Computed values

When monoclinic Ti3GeO8 (space group P2/m) is calculated with r2SCAN, the EST (hole) is 0.14 eV, the hole polaron level depth (ε_pol − E_VBM) is 0.90 eV and the depth of the self-trapped hole level on O is 0.90 eV.
We ran PBEsol on CsKPbF6 (space group P312) and found that its volume per atom is 23.6 Å^3/atom.
We ran PBEsol on tetragonal AuAgSn (space group P4/nmm) and found that its volume per atom is 19.8 Å^3/atom.
We ran HSE06 on zircon-type LuPO4 (space group I4_1/amd) and found that its calculated direct gap Eg^dir is 8.00 eV. In the lab, LuPO4 (I41/amd) shows a band gap of 8.27 eV (approximate).
When monoclinic NaCdInCl4 (space group P2_1/m) is calculated with r²SCAN+rVV10, the Vzz(Na) is -0.56 ×10²¹ V/m², the asymmetry parameter η of the Na EFG tensor is 0.22, the abs(CQ) for Na is 1.40 MHz, the highest NQR transition frequency for Na is 0.707 MHz, the Vzz(Cd) is -4.96 ×10²¹ V/m² and the asymmetry parameter η of the Cd EFG tensor is 0.59.
We ran MGGAC on ScNiO3 (space group R3c) and found that its net spin moment is 0.20 Bohr magnetons per atom.
When monoclinic Y(SeO4)F (space group C2/m) is calculated with HSE06, the calculated direct gap Eg^dir is 6.44 eV and the calculated fundamental gap including spin–orbit effects is 6.42 eV.
When monoclinic Ba6Bi2SbN (space group P2_1/c) is calculated with r²SCAN+rVV10, the electron effective mass me* along the b direction is 0.18 m_0, the electron mass in a direction 7° away from the perpendicular to the b–c plane is 0.22 m_0 and the effective mass of electrons at an angle of 7° to the crystallographic c axis is 0.32 m_0.
When hexagonal Fe2BP3O12 (space group P6_3/m) is calculated with r²SCAN+U, the ΔE to next VB (same spin) is 0.00 eV.
When a random alloy of SrW0.9Mo0.1O4 (space group I41/a) is calculated with r2SCAN, the energy of mixing is 0.0 meV per atom, the regular solution parameter Ω is 0.002 eV per shared site, the mass per unit volume is 6.17 g cm⁻³ and the excess volume relative to Vegard's law is 0.0 %.
We ran r2SCAN on tetragonal SrNi2Al9 (space group I4_1/amd) and found that its electron occupation of the 3d subshell per nickel atom is 8.9, its occupied Ni 3d band center relative to the Fermi level is -2.69 eV, its electron occupation of the 3p subshell per aluminum atom is 2.3 and its occupied Al 3p band center relative to the Fermi level is -4.22 eV.
When Sc5ZnSn3 (space group P63/mcm) is calculated with r2SCAN, the electron occupation of the 3d subshell per scandium atom is 1.9, the occupied Sc 3d band center relative to the Fermi level is -1.61 eV, the electron occupation of the 3d subshell per zinc atom is 9.9, the occupied Zn 3d band center relative to the Fermi level is -7.59 eV, the electron occupation of the 5s subshell per tin atom is 1.4 and the occupied Sn 5s band center relative to the Fermi level is -7.74 eV.
We ran r2SCAN on monoclinic CaPuGe2O7 (space group C2) and found that its formation energy relative to the convex hull is 62 meV per atom, its cohesive energy Ec is 5.57 eV per atom, its mass per unit volume is 5.65 g cm⁻³ and its SOC-corrected formation energy is -2.590 eV per atom.
We ran r2SCAN on monoclinic Na2SnH2F8 (space group C2/m) and found that its formation energy relative to the convex hull is 0.0 meV per atom, its cohesive energy Ec is 3.87 eV per atom, its mass per unit volume is 3.48 g cm⁻³ and its SOC-corrected formation energy is -2.549 eV per atom.
When Mn substituting for Ti in Ti2PtCuAl2 (space group P-6m2) (1 in 16) is calculated with HSE06 (remark: doubtful: the cells may be in different spin or electronic states, so their differences needn't come from the stated change), the DOS near EF (about ±0.4 eV) is 0.390 states/eV per atom, the near-EF spin polarization is -7.57 % and the net spin magnetic moment per cell is 2.615 μ_B.
We ran r²SCAN+U shifted to the HSE06 gap on orthorhombic MgCoBO4 (space group Pnma) and found that its a-axis refractive index at 589 nm is 1.91, its refractive index along the b axis at 589 nm is 2.05 and its real part of the refractive index for E ∥ c at 589 nm is 2.07.